DFT results

1. HfSe3 (10-1)/La2O2Te (103) interface: r2SCAN+rVV10 with HSE06 band edges valence band discontinuity ΔEv (positive if higher in HfSe3) 0.120 eV, conduction band discontinuity ΔEc (positive if higher in HfSe3) -1.67 eV
2. SrHfO3 (001)/Ga2AsP (100) [zincblende (110)] interface: r2SCAN+rVV10 with HSE06 band edges valence band discontinuity ΔEv (positive if higher in SrHfO3) -3.46 eV, conduction band discontinuity ΔEc (positive if higher in SrHfO3) 0.52 eV
3. TlAlF4 (001)/SnO (001) interface: r2SCAN+rVV10 with HSE06 band edges valence band discontinuity ΔEv (positive if higher in TlAlF4) -2.74 eV, conduction band discontinuity ΔEc (positive if higher in TlAlF4) 2.28 eV
4. ThNiSn (110)/CuInSe2 (110) interface: r2SCAN+rVV10 with HSE06 band edges valence band discontinuity ΔEv (positive if higher in ThNiSn) 0.600 eV, conduction band discontinuity ΔEc (positive if higher in ThNiSn) 0.0909 eV
5. Cu2SiS3 (010)/Bi2Ti4O11 (100) interface: r2SCAN+rVV10 with HSE06 band edges valence band discontinuity ΔEv (positive if higher in Cu2SiS3) 1.95 eV, conduction band discontinuity ΔEc (positive if higher in Cu2SiS3) 0.90 eV
6. Sc2S3 (001)/MgTe2 (110) interface: r2SCAN+rVV10 with HSE06 band edges valence band discontinuity ΔEv (positive if higher in Sc2S3) -1.14 eV, conduction band discontinuity ΔEc (positive if higher in Sc2S3) -0.95 eV
7. C2/m BiSe2(100) on P4mm BaTiO3(100): r2SCAN+rVV10 with HSE06 band edges valence band discontinuity ΔEv (positive if higher in BiSe2) 2.35 eV
8. Cmcm NaAlF4(010) on R-3c Fe2O3(01-12): r2SCAN+rVV10 with HSE06 band edges valence band discontinuity ΔEv (positive if higher in NaAlF4) -3.65 eV, conduction band discontinuity ΔEc (positive if higher in NaAlF4) 2.20 eV
9. C2/m Sb2AsS2(20-1) on I4/mcm TlInSe2(211): r2SCAN+rVV10 with HSE06 band edges valence band discontinuity ΔEv (positive if higher in Sb2AsS2) 0.231 eV, conduction band discontinuity ΔEc (positive if higher in Sb2AsS2) -0.111 eV
10. C2/m Ga4GeO8(20-1) on P63mc PbI2(0001) [4H polytype]: r2SCAN+rVV10 with HSE06 band edges valence band discontinuity ΔEv (positive if higher in Ga4GeO8) -3.24 eV
11. Ba2HfS4 (001)/Fe2O3 (10-11) interface: r2SCAN+rVV10 with HSE06 band edges valence band discontinuity ΔEv (positive if higher in Ba2HfS4) 0.622 eV, conduction band discontinuity ΔEc (positive if higher in Ba2HfS4) -1.20 eV
12. C2/m Ga2O3(100) on Pm-3m RbAu(110): r2SCAN+rVV10 with HSE06 band edges valence band discontinuity ΔEv (positive if higher in Ga2O3) -3.53 eV, conduction band discontinuity ΔEc (positive if higher in Ga2O3) 0.46 eV
13. SrO (100)/La2Zr2O7 (110) interface: r2SCAN+rVV10 with HSE06 band edges valence band discontinuity ΔEv (positive if higher in SrO) 0.618 eV, conduction band discontinuity ΔEc (positive if higher in SrO) -0.154 eV
14. LaCuOSe (100)/CsH (111) interface: r2SCAN+rVV10 with HSE06 band edges valence band discontinuity ΔEv (positive if higher in LaCuOSe) 0.62 eV, conduction band discontinuity ΔEc (positive if higher in LaCuOSe) 0.02 eV
15. Ba2HfS4 (001)/CaTe (100) interface: r2SCAN+rVV10 with HSE06 band edges valence band discontinuity ΔEv (positive if higher in Ba2HfS4) -1.17 eV, conduction band discontinuity ΔEc (positive if higher in Ba2HfS4) -1.58 eV
16. InGaP2 (100) [zincblende (110)]/AlInAs2 (112) [zincblende (110)] interface, lattice match 3: DFT-HSE06 (remark: not checked against measurements) valence band discontinuity ΔEv (positive if higher in InGaP2) -0.26 eV, conduction band discontinuity ΔEc (positive if higher in InGaP2) 0.13 eV